crystal & space group & functional & remark & result & measured \\
\hline
monoclinic TiMoTe$_{4}$ & P2/m & PBEsol+DMFT & - & electronic heat capacity coefficient γ 15.030 mJ/(mol K²) & - \\
tetragonal Ga$_{2}$Co & P4/mmm & r²SCAN & - & energy above hull 0.0 meV/atom; cohesive energy 3.67 eV/atom; states at Fermi level 0.52 per eV per atom; unenhanced Sommerfeld coefficient 3.66 mJ/(mol K²); density 7.52 g/cm³ & - \\
Mg5Ag2 & Ibam & r²SCAN & - & energy above hull 30 meV/atom; cohesive energy 2.16 eV/atom; states at Fermi level 0.35 per eV per atom; unenhanced Sommerfeld coefficient 5.81 mJ/(mol K²); density 3.95 g/cm³ & - \\
amorphous Si$_{20.1}$La$_{12.9}$Al$_{2.9}$O$_{64}$ & - & r2SCAN+rVV10 & a learned potential made the glass & vibrational entropy at 300 K 2.16 k_B per atom; zero-point energy 85.6 meV/atom & - \\
CuAl2 & Pnma & r²SCAN & - & energy above hull 115 meV/atom; cohesive energy 3.79 eV/atom; states at Fermi level 0.27 per eV per atom; unenhanced Sommerfeld coefficient 1.92 mJ/(mol K²); density 4.46 g/cm³ & CuAl2 (I4/mcm): density 4.35 g/cm³ \\
cementite-type Pd$_{3}$Si & - & r²SCAN & - & vibrational entropy (50 K) 14.0 J/(mol K); vibrational entropy (100 K) 45.6 J/(mol K); vibrational entropy (200 K) 96.8 J/(mol K); vibrational entropy (298 K) 132.4 J/(mol K); vibrational entropy (600 K) 199.6 J/(mol K); vibrational entropy (1000 K) 249.6 J/(mol K) & - \\
orthorhombic ZnCa$_{3}$Si$_{2}$ & Pnma & r²SCAN & - & energy above hull 47 meV/atom; cohesive energy 3.33 eV/atom; states at Fermi level 0.32 per eV per atom; unenhanced Sommerfeld coefficient 4.56 mJ/(mol K²); density 2.68 g/cm³ & - \\
HfTiNi2Ge4 & P4mm & PBEsol+DMFT & - & electronic heat capacity coefficient γ 12.456 mJ/(mol K²) & - \\